We ran r²SCAN+rVV10 and r²SCAN on YMgScSe4 (Imma) and found that its Fröhlich coupling constant α for electrons is 1.24, its polaron binding energy for electrons is 42 meV, its electron polaron mass is 0.59 m_e, its hole Fröhlich parameter αh is 1.58 and its Eb (hole polaron) is 54 meV. When Fm-3m Mg2Sn(110) on Imma MgB7(010) is calculated with r²SCAN+rVV10, the work of separation is 2.01 J/m2, the shortest film–substrate distance is 2.25 Å and the interface dipole is 0.70 eV. When MgVO3 (Cmcm) (-3% strain along [001], no Poisson relaxation) is calculated with HSE06+BSE, the lowest direct exciton binding energy is 3.320 eV and the EX (lowest bright state) is 2.908 eV. When RbAmSe4 (P4/nbm) is calculated with r²SCAN+rVV10, the density of states at the Fermi energy including spin-orbit interaction is 0.58 per eV per atom. When HfTaAs (Pnma) is calculated with r²SCAN, the PDOS(EF) of hafnium 5d orbitals per eV per atom of Hf is 0.61, the PDOS(EF) of tantalum 5d orbitals per eV per atom of Ta is 0.56, the PDOS(EF) of arsenic 4s orbitals per eV per atom of As is 0.019 and the PDOS(EF) of arsenic 4p orbitals per eV per atom of As is 0.083. We ran r²SCAN on Ag3PS4 (Pmn21) and found that its elastic modulus c44 is 11.2 GPa, its elastic modulus c55 is 13.0 GPa and its elastic modulus c66 is 12.2 GPa. We ran r²SCAN+rVV10 on C2H6TeSBr4 (P-1) and found that its ρ is 3.30 g cm⁻³, its energy above the convex hull of competing phases is 2 meV/atom and its cohesion energy is 3.20 eV per atom. We ran r²SCAN+U shifted to the HSE06 gap on Na5Co3F14 (P21/c) and found that its direct optical absorption onset E_onset at 1 μm⁻¹ is 4.07 eV, its theoretical blueshift of the absorption onset from the bandgap is 0.03 eV, its direct optical absorption onset E_onset at 10 μm⁻¹ is 4.91 eV, its absorption coefficient at 589 nm from direct transitions is 0.00 per μm and its ideal PCE at 0.5 μm absorber thickness (direct transitions only) is 0.0 %. When Al2SnSe (I-42d) is calculated with r²SCAN (remark: doubtful), the mh* (harmonic average over directions) is 0.493 m_e. When RbYNiCl6 (P312) is calculated with r²SCAN+U+rVV10 shifted to the HSE06 gap, the long-wavelength limit of the optical refractive index n∞ is 1.67, the electronic contribution to the dielectric constant is 2.80, the refractive index at 589 nm is 1.70, the long-wavelength Δn is 0.021, the birefringence Δn at 589 nm is 0.024 and the Abbe no. is 39. We ran r²SCAN+rVV10 on Pr3MnBi5 (P6_3/mcm) and found that its net magnetic moment excluding 4f moments is 3.89 μB per formula unit, its non-4f contribution to the magnetisation is 0.17 T and its percent spin polarization at the Fermi level excluding 4f moments is 31. We ran HSE06 + SOC on the junction between InAlAs (In content 31.25%) and In0.6875Ga0.3125As0.4375P0.5625, strained to InP (001) and found that its conduction band offset ΔEc (positive if lower in In0.3125Al0.6875As) is -0.634 eV, its valence band offset ΔEv (positive if lower in In0.6875Ga0.3125As0.4375P0.5625) is -0.081 eV, its theoretical band gap of In0.3125Al0.6875As is 1.709 eV and its theoretical band gap of In0.6875Ga0.3125As0.4375P0.5625 is 0.994 eV.